Calculated properties

At the PET-OMat-S (machine-learned potential) level, NiAs-type chromium antimonide shows a cell volume (4 atoms) of 82.04 Å³.
According to r2SCAN meta-GGA, LiCdSbF₆ (space group P312) has a unit cell volume (Z = 1) of 123.5 Å³.
At the DFT (PBEsol) level, ZrPd₆Ga (space group Amm2) shows a unit cell volume of 721.9 Å³ and a number of formula units Z of 6.
According to DFT (PBEsol), Cd3HgTe4 (space group Fmm2) (remark: doubtful: it relaxed to a cell whose proportions differ from the given one's by over 8%) has a unit cell volume of 1098 Å³ and a number of formula units Z of 4.
According to DFT (PBEsol), Mg2Y2Au2AgZn (space group P-4m2) has a unit cell volume of 158.8 Å³ and a number of atoms in the cell of 8.
At the rVV10 level, Nb₃SeTe₈ (space group C2/m) shows a unit cell volume of 697.0 Å³ and a number of formula units Z of 2.
According to r2SCAN meta-GGA, ordered Sr₀.₅Ca₀.₅Zn (space group R3m) has a cell volume V (hexagonal axes) of 380.3 Å³, a number of atoms in the cell of 12 and a volume per atom of 31.69 Å³.
At the r2SCAN meta-GGA level, ordered Mg₀.₇₅Cd₀.₂₅O (space group Pm3̄m) shows a cell volume of 84.68 Å³, a number of atoms in the cell of 8 and a volume per atom of 10.59 Å³.
At the DFT (PBEsol) level, hexagonal Gd2O3 (space group P-3m1) shows a conventional cell volume (Z = 1) of 69.26 Å³.
At the MACE-MPA-0 (machine-learned potential) level, Ba₂HfZrO₆ (space group P4/mmm) shows a cell volume of 151.5 Å³, a number of formula units Z of 1 and a volume per atom of 15.15 Å³.
At the Stillinger-Weber (force field) level, ordered CdSe₀.₄Te₀.₆ (space group R3m) shows a unit-cell volume (hexagonal axes, 30 atoms) of 941.0 Å³.
According to MACE-MPA-0 (machine-learned potential), lithium tantalate (space group P4/mbm) has a volume of the conventional unit cell (Z = 2) of 116.6 Å³.